C14H12N4PbS2 (Pc); r²SCAN+rVV10; E above hull 222 meV atom⁻¹; cohesive energy (E_coh) 4.99 eV per atom; calculated density 2.16 g cm⁻³; formation energy E_f calculated with spin–orbit coupling (SOC) 0.004 eV per atom
CaYbAgSi3 (Fmmm); DFT-r2SCAN; optical absorption per unit volume of a small spherical particle in water between 400 and 700 nm 12 μm²/μm³; optical absorption per unit volume of a small spherical particle in water between 700 and 1350 nm 6.0 μm²/μm³
Mg3ZrPt2(110) surface (Pmc21), film thickness 7.4 Å; DFT-r2SCAN; density of states within about 0.2 eV of the Fermi energy 0.579 states/eV per atom
Na2ScSbS4 (Imma); r²SCAN shifted to the HSE06 gap; zero-frequency electronic refractive index 2.70; ion-clamped dielectric constant 7.31; refractive index n (λ = 589 nm) 3.03; Δn(λ → ∞) 0.065; 589 nm birefringence 0.086; optical absorption edge at 1 μm⁻¹ (direct transitions only) 2.70 eV
Pb3Zn2S2Te3 (Cm); BEEF-vdW (remark: doubtful: it includes the strain energy of another functional's geometry); enthalpy of formation -0.42 eV per atom
natroxalate (sodium oxalate); DFT-r2SCAN; bulk modulus K 43 GPa
RhPt7 (Fm-3m); DFT-PBEsol; calculated density 20.56 g cm⁻³; mean nearest-neighbour distance 2.757 Å; length of lattice vector a 7.799 Å; mean bond length between the Pt site and its 12 nearest neighbours 2.757 Å
ordered Ba1.5Sr0.5Si (Pmc21); DFT-r2SCAN (remark: without LO-TO splitting); highest optical phonon frequency at Γ 221 cm-1
B2AsP(001) surface (P-4m2), outermost layer half a plane of As, subsurface B; DFT-r2SCAN; γ_surf 2.78 J/m^2
Y3NiZn3Ge2(0001) surface (P-62m), outermost layer Y3Ni, subsurface Zn3Ge2; DFT-r2SCAN; work function 3.57 eV
Ti2Au (I4/mmm); DFT-HSE06; enthalpy of formation -0.36 eV per atom
LiRh2NiC (P4/mmm), on the lattice of MgRh2NiC; DFT (LDA); density of states within about 0.2 eV of the Fermi energy 0.841 states/eV per atom; maximum local spin moment 0.000 Bohr magnetons